[DFT (PBEsol)] Y2BeO4 [Pnma]: magnetization M = 0.00 μB/atom
[v2-sregTM] tetragonal PdNi₂Zn [P4/mmm]: magnetization M = 0.31 μB/atom
[r2SCAN meta-GGA] monoclinic VNiSi₂ [P2₁/m]: magnetization M = 0.00 μB/atom
[r2SCAN meta-GGA] hexagonal Co₆ZnP₄ [P6̄m2]: magnetization M = 0.18 μB/atom
[r2SCAN meta-GGA] monoclinic NaCuMnSe₃ [P2₁/m]: magnetization M = 0.53 μB/atom
[r2SCAN+rVV10] monoclinic Cs₂UO₂(NO₃)₄ [P2₁/c]: magnetization M = 0.00 μB/atom
[r2SCAN meta-GGA] orthorhombic Cr₂P (dichromium phosphide) [Pnma]: magnetization M = 0.00 μB/atom
[r2SCAN meta-GGA] Li4HfRuO6 [C2]: magnetization M = 0.00 μB/atom
[r2SCAN meta-GGA] hexagonal Zr₄B₂BiS [P6̄m2]: magnetization M = 0.00 μB/atom
[r2SCAN+rVV10] RbMnUSe3 [Cmcm]: magnetization M = 0.33 μB/atom
[r2SCAN meta-GGA] triclinic Ga₂SiO₃ [P1̄]: magnetization M = 0.00 μB/atom
[r2SCAN+rVV10] marshite (copper(I) iodide): magnetization M = 0.00 μB/atom
[r2SCAN meta-GGA] trigonal Zr₂TiO₆ [P321]: magnetization M = 0.00 μB/atom
[r2SCAN meta-GGA] tetragonal AgCu₂TiS₄ [I4̄2m]: magnetization M = 0.10 μB/atom
[rVV10] orthorhombic La₃Ni [Pnma]: magnetization M = 0.00 μB/atom
[r2SCAN meta-GGA] orthorhombic CsCuPu₂S₄ [Cmcm]: magnetization M = 1.25 μB/atom
[r2SCAN meta-GGA] orthorhombic Fe₅Ni [Cmmm]: magnetization M = 2.44 μB/atom
[r2SCAN meta-GGA] tetragonal Mn₃Ir [P4/mmm]: magnetization M = 0.93 μB/atom
[r2SCAN meta-GGA] FeGa2SeS3 [P1]: magnetization M = 0.00 μB/atom
[r2SCAN meta-GGA] rhombohedral Sc₂Zr₂Tl₄C₃ [R3̄m]: magnetization M = 0.00 μB/atom
[r2SCAN meta-GGA] Fe2Rh7Pt2 [P-1]: magnetization M = 0.00 μB/atom
[r2SCAN+rVV10] Rb2USnS4 [P2/m]: magnetization M = 0.00 μB/atom
[r2SCAN meta-GGA] monoclinic Sr₃Ni₂In₃ [C2/m]: magnetization M = 0.00 μB/atom
[DFT (PBEsol)] triclinic Zr₂CrWTa₄C₈ [P1̄], biaxial ε_∥ = -1.5%, (001) plane: magnetization M = 0.09 μB/atom